When SnGeO4 (P21/m) is calculated with rigid-ion Morse (force field) (remark: doubtful), the cell volume is 140.9 Å³, the number of atoms in the cell is 12 and the volume per atom is 11.74 Å³.
We ran DFT (PBEsol) on Ag2Cu4BiAsSe8 (Amm2) and found that its cell volume is 745.9 Å³, its number of atoms in the cell is 32 and its volume per atom is 23.31 Å³.